Q: What does PBEsol give for YTeH [#187]?
A: The C13 is 42.52 GPa, the C33 is 155.3 GPa, the C44 is 69.52 GPa, the Hill-averaged Poisson ratio is 0.195, the longitudinal wave velocity of the polycrystalline aggregate is 4.926 km s⁻¹ and the polycrystalline transverse sound velocity is 3.032 km s⁻¹.

Q: What does PBEsol give for RbAg2PS4 [#121]?
A: The C13 is 34.26 GPa, the C33 is 43.46 GPa, the C44 is 12.51 GPa, the Hill-averaged Poisson ratio is 0.359, the longitudinal wave velocity of the polycrystalline aggregate is 3.888 km s⁻¹ and the polycrystalline transverse sound velocity is 1.822 km s⁻¹.

Task: estimate the PBEsol result for Pb3Hf2SnO9 [P3m1].
Answer: C13 86.29 GPa, C33 206.1 GPa, C44 49.11 GPa, Hill-averaged Poisson ratio 0.306, longitudinal wave velocity of the polycrystalline aggregate 4.761 km s⁻¹ and polycrystalline transverse sound velocity 2.518 km s⁻¹

Q: What does PBEsol give for Li4SrAs2 [#166]?
A: The C13 is 10.74 GPa, the C33 is 85.71 GPa, the C44 is 26.68 GPa, the Hill-averaged Poisson ratio is 0.165, the longitudinal wave velocity of the polycrystalline aggregate is 5.018 km s⁻¹ and the polycrystalline transverse sound velocity is 3.177 km s⁻¹.